Computed values

r2SCAN+rVV10 gives Cl6 Cs2 Ru1 Tl1 (space group Fm-3m) a ΔE_hull of 18 meV atom⁻¹, a cohesive energy of the solid of 3.41 eV/atom, a ρ of 4.32 g/cm^3 and a formation energy with SOC of -1.542 eV/atom. DFT (r2SCAN) gives Sr2Si5N8 (space group Pmn21) a Bader volume averaged over Sr sites of 17.5 Å³, a Bader volume averaged over Si sites of 3.2 Å³ and a Bader volume averaged over N sites of 16.4 Å³. Boltzmann equation in r2SCAN predicts that stannite-type Cu2ZnSiTe4 has a wave-like tunneling fraction of the lattice thermal conductivity at 300 K from the Boltzmann transport equation with r2SCAN of 1.37 %, a κph anisotropy ratio (max/min, 300 K, r2SCAN-BTE) of 1.27, a lowest principal lattice thermal conductivity at 300 K from the phonon Boltzmann equation with r2SCAN force constants of 7.31 W/m-K, a mean relative phonon linewidth at 300 K (BTE, r2SCAN) of 1.02 %, a lattice thermal conductivity (κxx + κyy + κzz)/3 at 300 K (r2SCAN, BTE) of 8.62 W/m-K and a mean phonon thermal conductivity κph at 300 K and 50 nm grain size calculated with the r2SCAN functional of 3 W/m-K. DFT (r2SCAN) gives Al2 Be1 N4 Si1 (space group I-42m) (at a temperature of 600 K) an intragrain lattice thermal conductivity along a for a grain size of 100 nm of 28 W/m-K, an intragranular κ_lat along the b axis (grain size 100 nm) of 28 W/m-K and a κL along c in a single 100 nm grain of 29 W/m-K. r2SCAN+rVV10 gives Cr1 La2 O6 (space group C2/c) a work of adhesion to Au(111) (r2SCAN+rVV10) of 0.65 J/m². DFT (r2SCAN) predicts that In2 Pb2 S1 Te4 (space group R3m) has a N(E) within ~0.2 eV of EF of 0.220 states/eV per atom. r2SCAN+rVV10 gives Bi2Se3O10(100)/PbS(111) a work of separation of 0.24 J/m², a minimum interfacial distance of 2.98 angstrom and a potential step due to the interface dipole of 0.64 eV. DFT (r2SCAN) predicts that Hf2 Pt2 Sb1 Tl1 (space group I-42d) has a calculated direct band gap of 0.912 eV. DFT (r2SCAN) gives SrAg2As2 (space group I4/mmm) a bulk modulus of 67 GPa. r2SCAN+D3(BJ) predicts that In1 S1 (space group P63/mmc) (external pressure of 4 GPa) has an electron effective mass of 0.17 m₀. When In1 S1 (orthorhombic, Pnnm) at ambient pressure is measured, the electron mass is 0.4 m_e. r2SCAN+U gives MgCrF5 (space group Immm) a mean Bader charge on magnesium atoms of 1.82 e, a mean Bader charge on chromium atoms of 2.10 e and a mean Bader charge on fluorine atoms of -0.78 e. DFT (r2SCAN) predicts that B3 Mo2 (space group Cmcm) has a 11 component of the elastic stiffness tensor in Voigt notation of 455 GPa, a 12 component of the elastic stiffness tensor in Voigt notation of 241 GPa, a 13 component of the elastic stiffness tensor in Voigt notation of 229 GPa, a 22 component of the elastic stiffness tensor in Voigt notation of 541 GPa, a 23 component of the elastic stiffness tensor in Voigt notation of 172 GPa and a 33 component of the elastic stiffness tensor in Voigt notation of 593 GPa. DFT (r2SCAN) predicts that Ga4 Mn1 Pt3 Y2 (space group P-4m2) has a Bader volume averaged over Y sites of 15.6 Å³, a Bader volume averaged over Mn sites of 14.0 Å³, a Bader volume averaged over Pt sites of 25.6 Å³ and a Bader volume averaged over Ga sites of 15.3 Å³. DFT (r2SCAN) predicts that NbW6Mo5 (space group Immm) has a volume-normalised absorption cross-section of a small spherical particle in water over 400–700 nm of 10 μm²/μm³ and a volume-normalised absorption cross-section of a small spherical particle in water over 700–1350 nm of 4.5 μm²/μm³. r2SCAN+rVV10 gives Zr(10-11)/VFeSb(110) (remark: this method failed a lab check: work of separation) a work of separation of 3.78 J/m². DFT (r2SCAN) predicts that Ba1 La2 Mg9 (space group R-3m) has a ħω_p (intraband, unscreened) of 3.14 eV, a smallest eigenvalue of the unscreened plasma frequency tensor of 3.04 eV, a position of the lowest plasmon resonance of 9.99 eV, a plasmonic quality factor −ε1/ε2 at 633 nm of 0.71, a fraction of incident sunlight absorbed by an opaque specimen of 33 % and a visible transmittance T_vis at a film thickness of 10 nm of 29 %. DFT (r2SCAN) gives Ga1 Mn2 N1 (space group P63/mmc) a modulus of rigidity (G) of 58 GPa and a modulus of elasticity of 141 GPa. DFT (r2SCAN) predicts that Gd2 O7 Sn2 (space group Fd-3m) has a net magnetization of 0.0 Bohr magnetons per atom. DFT (r2SCAN) predicts that Ag5 Au2 Ga2 (space group C2/m) has an intraband plasma frequency of 6.90 eV, an rms Fermi velocity ⟨v_F²⟩^(1/2) of 10.6 ×10⁵ m/s, a ρλ of 11.4 ×10⁻¹⁶ Ω m², a minimum plasma energy ħω_p of 5.83 eV, a ħω_p (max) of 7.81 eV and a ρ × λ (best axis) of 9.20 ×10⁻¹⁶ Ω m². HSE06+SOC gives holes in Au1 F1 (space group P21/m) a maximum power factor divided by relaxation time at 300 K of 7.3 ×10¹⁰ W/(m K² s), a maximum power factor divided by relaxation time at 600 K of 17 ×10¹⁰ W/(m K² s) and a maximum power factor divided by relaxation time at 900 K of 23 ×10¹⁰ W/(m K² s). hybrid DFT (HSE06) gives the (10-11) CaAl2Si2-type BaCd2As2 surface (space group P-3m1) (outermost layer Cd, subsurface As, from the bulk band edges) a VBM depth below vacuum of 3.9 eV. hybrid DFT (HSE06) gives C3H10CaCl2N2O4 (space group P-1) a calculated min. direct gap of 6.68 eV and a calculated band gap including spin-orbit coupling of 6.67 eV. DFT (r2SCAN) gives AgAuZn3 (space group Pnma) an intraband plasma frequency of 6.60 eV, an rms Fermi velocity ⟨v_F²⟩^(1/2) of 10.4 ×10⁵ m/s, a ρλ of 12.4 ×10⁻¹⁶ Ω m², a minimum plasma energy ħω_p of 6.13 eV, a ħω_p (max) of 6.85 eV and a ρ × λ (best axis) of 12.1 ×10⁻¹⁶ Ω m². DFT (r2SCAN) predicts that Ca2Ga2Sn2O9 (space group Pbcn) has a V/N of 13 Å^3/atom.